Calculated properties

| Compound | Space group | System | Functional | Result |
|---|---|---|---|---|
| Yb<sub>2</sub>Se<sub>3</sub> | Fddd, no. 70 | - | r2SCAN+rVV10 | position of the reflectivity dip 690 nm |
| FeRh<sub>2</sub>Ga<sub>3</sub> | P4/mmm, no. 123 | - | vdW-DF-cx | DOS near E<sub>F</sub> (about ±0.2 eV) 0.434 states/eV per atom |
| La<sub>2</sub>Bi<sub>2</sub>O<sub>7</sub> | P2<sub>1</sub>, no. 4 | - | r²SCAN | Pugh ratio (K/G) 2.87; P-wave velocity V<sub>P</sub> 4.47 km/s; transverse wave speed c<sub>T</sub> 2.18 km/s; Debye-averaged speed of sound 2.45 km/s; Debye temperature 291 K; minimum lattice thermal conductivity 0.78 W/m·K |
| Rb<sub>2</sub>Ag<sub>2</sub>SeTe | P-6m2, no. 187 | ε<sub>biax</sub> = -1% in the (10-10) plane | r²SCAN | lowest ω<sub>opt</sub>(Γ) (< 0 if imaginary) 40.32 cm⁻¹ |